Computed values

1. FeRh14Zn (Amm2): r2SCAN electron occupation of the 3d subshell per iron atom 6.4, centre of gravity of the occupied Fe 3d states with respect to the Fermi energy -3.72 eV, electron occupation of the 4d subshell per rhodium atom 8.2, centre of gravity of the occupied Rh 4d states with respect to the Fermi energy -3.04 eV, electron occupation of the 3d subshell per zinc atom 10, centre of gravity of the occupied Zn 3d states with respect to the Fermi energy -7.21 eV
2. W2MnFe3 (R-3m): r2SCAN electron occupation of the 5d subshell per tungsten atom 5.1, centre of gravity of the occupied W 5d states with respect to the Fermi energy -2.64 eV, electron occupation of the 3d subshell per manganese atom 5.7, centre of gravity of the occupied Mn 3d states with respect to the Fermi energy -2.76 eV, electron occupation of the 3d subshell per iron atom 6.7, centre of gravity of the occupied Fe 3d states with respect to the Fermi energy -2.89 eV
3. C14H10BrMnN2O3S (P-1): r2SCAN+rVV10 electron occupation of the 2p subshell per carbon atom 2.6, occupied C 2p band center relative to the valence band maximum -5.46 eV, electron occupation of the 2p subshell per oxygen atom 4.4, occupied O 2p band center relative to the valence band maximum -6.18 eV, electron occupation of the 3p subshell per sulfur atom 3.8, occupied S 3p band center relative to the valence band maximum -2.93 eV
4. La3Pd2Al4 (C2/m): r2SCAN electron occupation of the 3p subshell per aluminum atom 2.1, centre of gravity of the occupied Al 3p states with respect to the Fermi energy -1.96 eV
5. Zr3NiO (Cmcm): r2SCAN electron occupation of the 4d subshell per zirconium atom 3.0, centre of gravity of the occupied Zr 4d states with respect to the Fermi energy -2.20 eV, electron occupation of the 3d subshell per nickel atom 8.8, centre of gravity of the occupied Ni 3d states with respect to the Fermi energy -2.54 eV, electron occupation of the 2p subshell per oxygen atom 4.8, centre of gravity of the occupied O 2p states with respect to the Fermi energy -7.16 eV
6. Sr5In2Bi (I4/mcm): r2SCAN electron occupation of the 6p subshell per bismuth atom 4.8, centre of gravity of the occupied Bi 6p states with respect to the Fermi energy -2.03 eV
7. Rb3Pb2PaS6 (C2/m): r2SCAN+rVV10 electron occupation of the 4p subshell per rubidium atom 6.0, occupied Rb 4p band center relative to the valence band maximum -10.47 eV, electron occupation of the 6s subshell per lead atom 1.9, occupied Pb 6s band center relative to the valence band maximum -6.33 eV, electron occupation of the 6p subshell per lead atom 1.5, electron occupation of the 6d subshell per protactinium atom 2.7
8. WIr8 (I4/mmm): r2SCAN electron occupation of the 5d subshell per tungsten atom 4.8, centre of gravity of the occupied W 5d states with respect to the Fermi energy -3.93 eV, electron occupation of the 5d subshell per iridium atom 7.8, centre of gravity of the occupied Ir 5d states with respect to the Fermi energy -3.78 eV